When Cs3SbH2 (No. 62) is calculated with DFT (r2SCAN), the unit cell volume (Z = 4) is 907.9 Å³ and the volume per atom is 37.83 Å³.
When InGa3P4 (No. 160) is calculated with DFT (PBEsol), the volume of the conventional unit cell (hexagonal axes) is 512.7 Å³ and the number of formula units Z is 3.